monoclinic SbTeAt (space group C2/m) was studied in r2SCAN+rVV10, where its m*h,b equals 0.36 m_0, its valence-band hole effective mass at an angle of 8° to a equals 0.49 m_0 and its m* of holes at 8° from the normal to (001) equals 2.6 m_0.
Within HSE, monoclinic PdNiGe2 (space group P21/m) (-2.4% uniaxial strain along [001]) is found to have an electronic DOS in a window of about ±0.2 eV centered on the Fermi energy of 0.234 states/eV per atom, an energy relative to the unstrained structure of 2.532 meV atom⁻¹ and a uniaxial stress σ (positive in tension) of -2.396 GPa.
Within GGA-PBEsol, tetragonal BaAgSi3 (space group I4mm) is found to have an electronic DOS in a window of about ±0.2 eV centered on the Fermi energy of 0.225 states/eV per atom, a Voigt–Reuss–Hill shear modulus of 44.74 GPa, an E_Hill of 112.6 GPa, an elastic constant C11 of 124.1 GPa, an elastic constant C12 of 62.30 GPa and an elastic constant C13 of 52.36 GPa.
Within r2SCAN shifted to the HSE06 gap, hexagonal InGaO3 (space group P63/mmc) is found to have an ordinary-ray index of refraction at a wavelength of 589 nm of 1.98 and a RI at 589 nm (along c) of 1.97.
Within MACE-MPA-0 (machine-learned potential), a neutral vacant Pd site (Va_Pd) (site 1 of 4) in tetragonal ScCr2Pd9 (space group P4/mmm) (48-atom cell, from the pure elements) (remark: not the ground state) is found to have a formation energy of 1.50 eV.
Within r²SCAN, trigonal CaLaAuCu (space group P3m1) is found to have an electronic DOS in a window of about ±0.2 eV centered on the Fermi energy of 0.885 states/eV per atom, a mean carrier speed at the Fermi energy of 2.979 10⁵ m/s, a Drude ħω_p (rms average over x, y and z) of 3.428 eV, a free-carrier plasma energy in the ab plane of 3.324 eV, an unscreened plasma frequency along c of 3.627 eV and a direction-averaged resistivity scaling figure of merit (ρ0λ) of 16.11 10⁻¹⁶ Ω m².
BeCdSi2As4 (space group I-4) was studied in r²SCAN, where its G-modulus equals 46.0 GPa, its Young's modulus of elasticity equals 115 GPa, its Poisson's coefficient ν equals 0.24, its calculated density equals 4.64 g/cc, its K equals 74.9 GPa and its AU equals 0.42.
Within r2SCAN with HSE06 band edges, Cu/O-terminated diamond(110) (remark: this method failed its lab check) is found to have an n-type Schottky barrier height of 3.55 eV and a p-type Schottky barrier height of 1.75 eV.
monoclinic Zn2CoTa2O8 (space group C2/c) was studied in r²SCAN, where its G-modulus equals 55 GPa and its Young's modulus of elasticity equals 146 GPa.
Within HSE, a (10-10)-oriented rhombohedral MgLaAu4Zn2 surface (space group R-3m) (3.9 Å film) is found to have a work function Φ of 3.96 eV.
Within rMS-RPBEl, trigonal MnBiSbO6 (space group P312) (remark: doubtful: the cell and its end members may not have kept one structure) is found to have an energy of mixing ΔE_mix (reference states: MnSb2O6 and MnBi2O6, both in space group P-31m) of 34.20 meV atom⁻¹.
Within HSE, orthorhombic Hg2CdTe2Se (space group Cmc21) is found to have a calculated energy gap of 0.48 eV.
monoclinic C6H17Ag2N3O5S2 (space group P21) was studied in r2SCAN+rVV10, where its N 2p orbital occupancy per atom equals 4.1, its centre of gravity of the occupied N 2p states with respect to the top of the valence band equals -7.74 eV, its H 1s orbital occupancy per atom equals 0.5, its centre of gravity of the occupied H 1s states with respect to the top of the valence band equals -7.65 eV, its S 3p orbital occupancy per atom equals 4.5 and its centre of gravity of the occupied S 3p states with respect to the top of the valence band equals -2.91 eV.
Within r²SCAN, cubic SrCaMgAl (space group F-43m) is found to have a G-modulus of 19.8 GPa, a Young's modulus of elasticity of 48.7 GPa, a Poisson's coefficient ν of 0.23, a calculated density of 2.44 g/cc, a K of 29.7 GPa and an AU of 2.4.
When RbClO4 (Pnma) is measured, the density is 3.01 g/cm³ and the bulk modulus is 17.1 GPa. cubic RbClO4 (space group F-43m) was studied in r²SCAN, where its G-modulus equals 8.9 GPa, its Young's modulus of elasticity equals 22.6 GPa, its Poisson's coefficient ν equals 0.27, its calculated density equals 2.78 g/cc, its K equals 16.2 GPa and its AU equals 0.06.
monoclinic Ba2Sn3S8 (space group C2/m) (at 300 K) was studied in r2SCAN+rVV10, where its upper cut-off frequency enclosing 50% of the integrated spectral thermal conductivity κ(ω) equals 32 cm^-1 and its upper cut-off frequency enclosing 90% of the integrated spectral thermal conductivity κ(ω) equals 89 cm^-1.